Simulation summary

We ran DFT-PBEsol on MgO6PbZr2 [R3m, no. 160] and found that its unit-cell volume (hexagonal axes, Z = 3) is 431.1 Å³.